Simulation summary

TiCrC2 in P63/mmc
functional: r2SCAN+rVV10
unit cell volume (8 atoms): 72.32 Å³

ScSe in P-6m2
functional: MS-B86bl
unit cell volume: 41.98 Å³
number of formula units Z: 1

NaCaSiO3(OH) in P21
functional: r2SCANh
unit cell volume (Z = 2): 184.5 Å³

HfZrPd2Cu2Al2 in P-4m2
functional: PET-OMAD-S (machine-learned potential)
unit cell volume (8 atoms): 123.7 Å³

FeZn2Al3Ga3 in P-62m
functional: PBEsol
unit cell volume: 135.6 Å³
number of atoms in the cell: 9
volume per atom: 15.06 Å³

PaCuPO in P4/nmm
functional: r2SCAN
unit cell volume (Z = 2): 118.4 Å³

Mg2PdIn in F-43m
functional: r2SCAN
unit cell volume (16 atoms): 291.0 Å³

KMg2Cl5 in Cmcm
functional: r2SCAN
unit cell volume: 762.2 Å³
number of formula units Z: 4

Ca2AgIn in Amm2
functional: PBEsol
unit cell volume: 219.8 Å³
number of formula units Z: 2

Ti3CdC in Pm-3m
functional: r2SCAN
unit cell volume: 75.53 Å³
number of atoms in the cell: 5
volume per atom: 15.11 Å³

InBAsSb in Pmm2
functional: PET-OMat-S (machine-learned potential)
unit cell volume: 186.0 Å³
number of formula units Z: 2

Be3ZnTe4 in P-43m
functional: PBEsol
unit cell volume (8 atoms): 187.7 Å³

Hf3Ti2NbCoSb2 in Amm2
functional: LDA
unit cell volume (18 atoms): 326.6 Å³

ThSi in Pnma
functional: MACE-MPA-0 (machine-learned potential)
unit cell volume: 190.9 Å³
number of atoms in the cell: 8

ε-InSe
functional: PBEsol+D3(BJ)
unit cell volume (Z = 4): 226.0 Å³

Li2CoF4 in P-1
functional: r2SCAN
unit cell volume: 343.0 Å³
number of atoms in the cell: 35
volume per atom: 9.800 Å³